Calculated properties

* HfCuGe2 (P4/nmm, No. 129): r²SCAN plasma energy 4.90 eV, RMS Fermi velocity 6.32 ×10⁵ m/s, bulk resistivity × electron mean free path 13.9 ×10⁻¹⁶ Ω m², smallest principal plasma frequency 3.80 eV, largest intraband plasma frequency 5.36 eV, product of resistivity and electron mean free path along the most favourable axis 11.9 ×10⁻¹⁶ Ω m²
* La12Ni6Sb (Im-3, No. 204): r²SCAN average QTAIM charge of La 0.89 e, average QTAIM charge of Ni -1.40 e, average QTAIM charge of Sb -1.85 e
* CrMn2Pt (Fm-3m, No. 225): r²SCAN (remark: doubtful) mean density of states in a window of roughly ±0.2 eV centred on EF 1.025 states/eV per atom, mean carrier speed at the Fermi energy 1.911 10⁵ m/s, degree of spin polarisation around EF 46.69 %, C11 160.3 GPa, C12 124.7 GPa, C44 94.84 GPa
* MgTiWO6 (P3), (01-12) surface: r²SCAN surface energy per unit area 1.26 J m-2
* Ba6Ag3Au (P21/m): r²SCAN avg. Bader vol. (Ba) 41.1 Å^3, avg. Bader vol. (Ag) 45.3 Å^3, avg. Bader vol. (Au) 44.6 Å^3
* RbSbO2 (C2/c, No. 15): r²SCAN density 4.709 g/cm3, ⟨dNN⟩ 2.184 Å, unit cell dimension a 7.999 Å, cell length b 9.022 Å, c 5.596 Å, interaxial angle β in the conventional cell 123.3 deg
* Ba2Zn4GaSi3 (P-4m2, No. 115): r²SCAN second-order elastic constant C11 103 GPa, second-order elastic constant C12 37.2 GPa, second-order elastic constant C13 46.8 GPa, second-order elastic constant C33 102 GPa, second-order elastic constant C44 37.7 GPa, second-order elastic constant C66 44.3 GPa
* ordered Sn0.5Si6.5Pb (P-42m, No. 111): GFN1-xTB (tight binding) (remark: without LO-TO splitting) highest Γ-point phonon frequency 423 cm^-1